Computed values

At the GGA-PBEsol level, RbNa2P in Pmmn shows a conventional cell volume (8 atoms) of 234.2 Å³.

At the r²SCAN level, Zn4SeS3 in I-42m shows a cell volume (16 atoms) of 325.1 Å³.

At the optB88-vdW level, ZrPt2Se4Te2 in P3m1 shows a unit cell volume (Z = 1) of 225.8 Å³.

At the r²SCAN level, Na3PaF8 in I4/mmm shows a unit cell volume (24 atoms) of 318.0 Å³ and a volume per atom of 13.25 Å³.

At the MACE-MPA-0 (machine-learned potential) level, Cd3ZnO4 in C2/m shows a conventional cell volume of 203.2 Å³ and a number of formula units Z of 2.

According to HSE, Ca6SeS5 in C2/m has a cell volume of 566.9 Å³ and a number of atoms in the cell of 24.

At the r²SCAN level, 2H-CuInO2 in P63/mmc shows a unit cell volume (8 atoms) of 110.1 Å³.

According to PET-MAD-S 1.6 (machine-learned potential), zinc-blende CdS in F-43m has a conventional cell volume (Z = 4) of 202.9 Å³.

At the r²SCAN level, spinel HgIn2S4 shows a volume of the unit cell of 1310 Å³, a number of atoms in the cell of 56 and a volume per atom of 23.40 Å³.

At the r²SCAN level, BaGeN2 in Pbca shows a cell volume V of 1010 Å³, a number of atoms in the cell of 64 and a volume per atom of 15.78 Å³.

At the PET-MAD-S 1.6+D3(BJ) (machine-learned potential) level, SO3 in P6322 shows a conventional cell volume (Z = 2) of 58.42 Å³.

At the r2SCAN+rVV10 level, η-Hf3N2 in R-3m shows a unit-cell volume (hexagonal axes, 15 atoms) of 206.4 Å³.

According to SevenNet-0 (machine-learned potential), Au2HgSiSTe3 in Cm has a unit cell volume (16 atoms) of 467.0 Å³.

At the r²SCAN level, Na2ZrO3 in C2/m shows a conventional cell volume (24 atoms) of 297.8 Å³.

At the GGA-PBEsol level, La5YO9 in P31m shows a volume of the conventional unit cell of 232.6 Å³ and a number of atoms in the cell of 15.

According to r²SCAN, Ti5Pt3 in P-4m2 has a volume of the unit cell (8 atoms) of 124.6 Å³.

At the DFT-LDA level, MgCd2SSe2 in Imm2 shows a unit cell volume of 309.8 Å³, a number of formula units Z of 2 and a volume per atom of 25.82 Å³.

According to r²SCAN, MgZr8 in P6/mmm has a unit cell volume of 204.5 Å³ and a number of formula units Z of 1.

At the r2SCAN+U level, Ba2La2NiTe2O12 in R-3 shows a unit cell volume (hexagonal axes, 57 atoms) of 779.8 Å³.

According to r2SCAN+rVV10, CaPbTe2 in I41/amd has a conventional cell volume (Z = 4) of 532.3 Å³.

At the r²SCAN level, Li3IrO3 in P42/mnm shows a unit cell volume of 279.2 Å³, a number of atoms in the cell of 28 and a volume per atom of 9.970 Å³.

According to PBEsol+SOC, cubic CsPbCl3 in Pm-3m has a volume of the unit cell of 176.3 Å³ and a number of atoms in the cell of 5.

According to vdW-DF-C09, 2H delafossite CuAlO2 has a volume of the unit cell of 79.87 Å³, a number of formula units Z of 2 and a volume per atom of 9.984 Å³.

At the r²SCAN level, Mg2Cu3Ge in P63/mmc shows a volume of the conventional unit cell of 173.6 Å³, a number of atoms in the cell of 12 and a volume per atom of 14.47 Å³.

At the r²SCAN level, body-centered tetragonal In (remark: doubtful) shows a unit cell volume of 53.29 Å³, a number of atoms in the cell of 2 and a volume per atom of 26.65 Å³.

At the r²SCAN level, Sc3Pd4Ge2Si2 in Immm shows a unit cell volume (22 atoms) of 363.9 Å³ and a volume per atom of 16.54 Å³.

According to r²SCAN, Be3N2 in P63/mmc has a cell volume of 67.80 Å³ and a number of formula units Z of 2.

At the r²SCAN level, Ho2Tm2Ir3 in R-3m shows a volume of the conventional unit cell (hexagonal axes) of 451.1 Å³ and a number of atoms in the cell of 21.

According to r²SCAN, Cu2ZnSiTe2Se2 in C2 has a conventional cell volume of 380.0 Å³ and a number of atoms in the cell of 16.

At the optB88-vdW level, Sr2YSbO6 in C2/m shows a unit cell volume (20 atoms) of 290.4 Å³.

At the PET-OMAD-S+D3(BJ) (machine-learned potential) level, RbMg4As3 in P4/mmm shows a volume of the unit cell (8 atoms) of 189.9 Å³ and a volume per atom of 23.74 Å³.

At the PBEsol+D3 level, AlB2P2Sb in P3m1 shows a cell volume V of 98.22 Å³, a number of formula units Z of 1 and a volume per atom of 16.37 Å³.